r²SCAN gives ScAu₂In₂ (Pmmn) an energy above the ground-state hull of 31 meV/atom, an E_coh of 3.70 eV/atom, a D(E_F) of 0.27 per eV per atom, an unrenormalised electronic heat capacity coefficient of 3.15 mJ/(mol K²), a density of 10.24 g/cm^3 and a formation energy with SOC of -0.589 eV/atom.
r²SCAN predicts that CrMn (Imma) has an energy above the ground-state hull of 22 meV/atom, an E_coh of 3.34 eV/atom, a D(E_F) of 0.45 per eV per atom, an unrenormalised electronic heat capacity coefficient of 2.12 mJ/(mol K²) and a density of 6.23 g/cm^3.
r²SCAN predicts that La₃RhAu₂ (C2/m) has an energy above the ground-state hull of 46 meV/atom, an E_coh of 4.84 eV/atom, a D(E_F) of 0.54 per eV per atom, an unrenormalised electronic heat capacity coefficient of 7.56 mJ/(mol K²), a density of 8.89 g/cm^3 and a formation energy with SOC of -0.827 eV/atom.
r2SCAN+rVV10 gives Pa2Se4I (Ima2) an energy above the ground-state hull of 42 meV/atom, an E_coh of 5.15 eV/atom, a D(E_F) of 0.28 per eV per atom, an unrenormalised electronic heat capacity coefficient of 4.69 mJ/(mol K²), a density of 7.31 g/cm^3 and a formation energy with SOC of -1.448 eV/atom.
r²SCAN predicts that Sc₄O (Cmce) has an energy above the ground-state hull of 20 meV/atom, an E_coh of 5.06 eV/atom, a D(E_F) of 0.79 per eV per atom, an unrenormalised electronic heat capacity coefficient of 9.35 mJ/(mol K²) and a density of 3.36 g/cm^3.
r²SCAN gives YSnSi (Cmcm) an energy above the ground-state hull of 41 meV/atom, an E_coh of 4.62 eV/atom, a D(E_F) of 0.40 per eV per atom, an unrenormalised electronic heat capacity coefficient of 2.82 mJ/(mol K²), a density of 5.60 g/cm^3 and a formation energy with SOC of -0.603 eV/atom.
r²SCAN predicts that NbMoZn₄ (F4̄3m) has an energy above the ground-state hull of 0.0 meV/atom, an E_coh of 3.15 eV/atom, a D(E_F) of 0.43 per eV per atom, an unrenormalised electronic heat capacity coefficient of 6.12 mJ/(mol K²) and a density of 8.80 g/cm^3.
r²SCAN predicts that Mg₅Si₃ (P4/ncc) has an energy above the ground-state hull of 130 meV/atom, an E_coh of 2.88 eV/atom, a D(E_F) of 0.26 per eV per atom, an unrenormalised electronic heat capacity coefficient of 4.88 mJ/(mol K²) and a density of 2.21 g/cm^3.